Simulation summary

Compound	Symmetry	Method	Result
SrUTaO6	P-31c	r2SCAN+U	site moments (U) 0.90 μB
HgIn2PaBr6	C2, No. 5	r2SCAN+rVV10	site moments (Pa) 0.96 μB
Ti4CoRh3	P4/mmm, No. 123	r2SCAN	site moments (Co) 1.48 μB
Ca2LaY	P4mm	r2SCAN	site moments (La) 0.05 μB; site moments (Y) 0.43 μB
Nb2Cu3Al	P6_3/mmc, No. 194	r2SCAN	site moments (Nb) 0.55 μB; site moments (Cu) 0.07 μB
TlNpSnBr6	P-31c	r2SCAN+U	site moments (Np) 3.78 μB
Ba2UVO6	R-3m, No. 166	r2SCAN+U	site moments (U) 0.93 μB; site moments (V) 1.51 μB
CrPt5P	P4/mmm, No. 123	r2SCAN	site moments (Cr) 3.32 μB
Rb2NaCuBr5	Cmc2_1, No. 36	r2SCAN+U+rVV10	site moments (Cu) 0.47 μB
La2Si	Pnma, No. 62	r2SCAN	site moments (Si) -0.03 μB
K2CuUCl8	P2/m, No. 10	r2SCAN+U	site moments (Cu) -0.17 μB; site moments (U) 1.30 μB
Y3Rh2Ir	P4/mmm, No. 123	r2SCAN	site moments (Ir) 0.23 μB
Ra2CrNpO6	Fm-3m, No. 225	r2SCAN+U	site moments (O) 0.00 μB
MgNi(OH)2Cl2	P3m1	r2SCAN+U+rVV10	site moments (Ni) 1.69 μB
Fr3Pu2Cl8	P-1, No. 2	r2SCAN+U	site moments (Pu) 5.09 μB
CaEuFeNbO6	F-43m, No. 216	r2SCAN+U	site moments (Eu) 6.70 μB; site moments (Fe) -3.95 μB; site moments (O) -0.10 μB